Computed values

With r2SCAN meta-GGA, we obtain for Zr5BN4 (space group I4/m) a states at the Fermi level of 0.26 per eV per atom.
With r2SCAN meta-GGA, we obtain for RbLiHfS3 (space group Cmcm) (temp. 600 K) a median free path (heat carriers) of 9.1 nm, a median speed (heat carriers) of 2.2 km/s and a median lifetime (heat carriers) of 4.8 ps.